Calculated properties

VMgO2 in #164 was studied in r2SCAN+rVV10, where its volume of the unit cell (12 atoms) equals 114.2 Å³ and its volume per atom equals 9.520 Å³.
Within DFT-PBEsol, VLi3S3Se in #160 is found to have a volume of the unit cell (hexagonal axes, Z = 3) of 627.8 Å³.
BaCu3O4 in Cmmm was studied in r2SCAN+rVV10, where its volume of the unit cell equals 234.4 Å³, its number of formula units Z equals 2 and its volume per atom equals 14.65 Å³.
Within DFT-PBEsol, Sn2Na5 in #166 is found to have a volume of the unit cell (hexagonal axes) of 562.5 Å³ and a number of formula units Z of 3.
Within r2SCAN+rVV10, tetrataenite (FeNi) is found to have a volume of the unit cell (2 atoms) of 22.09 Å³.
Within DFT-r2SCAN, OsNbTi in #63 is found to have a volume of the unit cell (Z = 4) of 189.5 Å³.
Hf2CN4 in P-3m1 was studied in PET-MAD-S 1.6 (machine-learned potential), where its volume of the unit cell (Z = 1) equals 85.95 Å³ and its volume per atom equals 12.28 Å³.
Within r2SCAN+rVV10, molybdenum trisulphide in #1 is found to have a volume of the unit cell (32 atoms) of 679.0 Å³.
Within DFT-PBEsol, TiAuAgCs2S4 in #21 is found to have a volume of the unit cell (18 atoms) of 475.7 Å³ and a volume per atom of 26.43 Å³.
HgLa4ZnSe8 in #82 was studied in PET-OMat-S (machine-learned potential), where its volume of the unit cell (28 atoms) equals 907.7 Å³.
Within BEEF-vdW, AlIn4Sb2P3 in #8 is found to have a volume of the unit cell of 584.3 Å³ and a number of formula units Z of 2.
Within DFT-HSE06, ZnMnF4 in #30 (remark: not the ground state) is found to have a volume of the unit cell (12 atoms) of 147.9 Å³ and a volume per atom of 12.32 Å³.
Within DFT-r2SCAN, Ni7Ge4 in #44 is found to have a volume of the unit cell of 264.9 Å³ and a number of atoms in the cell of 22.
Ni2RuMo in #12 was studied in DFT-PBEsol, where its volume of the unit cell (8 atoms) equals 98.27 Å³.
Within DFT-r2SCAN, SnCuLu in #216 is found to have a volume of the unit cell of 256.2 Å³ and a number of formula units Z of 4.
Within HSE06+D3(BJ), AuBF5 in #85 is found to have a volume of the unit cell of 184.6 Å³ and a number of formula units Z of 2.
Within r2SCAN+rVV10, tetragonal YLiO2 in #141 is found to have a volume of the unit cell (16 atoms) of 201.8 Å³.
Tb5Gd3Ni2Ag2 in F-43m was studied in PBE+U, where its volume of the unit cell equals 2433 Å³ and its number of atoms in the cell equals 96.
InGa5P3As3 in P31m was studied in GFN1-xTB (tight binding), where its volume of the unit cell equals 280.8 Å³, its number of formula units Z equals 1 and its volume per atom equals 23.40 Å³.
hafnium ditelluride in #164 was studied in DFT (LDA), where its volume of the unit cell equals 82.28 Å³ and its number of formula units Z equals 1.
Within PET-OMat-S (machine-learned potential), SnPtCa in #189 is found to have a volume of the unit cell of 203.8 Å³ and a number of atoms in the cell of 9.
Within LAK, Pt2AgTi in #123 is found to have a volume of the unit cell (4 atoms) of 65.77 Å³ and a volume per atom of 16.44 Å³.
Ga5NiU in #123 was studied in DFT-HSE06 (remark: not the ground state; doubtful: the cells may be in different spin or electronic states, so their differences needn't come from the stated change), where its volume of the unit cell (Z = 1) equals 121.8 Å³.
Al2CdBa2O6 in #12 was studied in DFT-HSE06, where its volume of the unit cell equals 346.5 Å³, its number of atoms in the cell equals 22 and its volume per atom equals 15.75 Å³.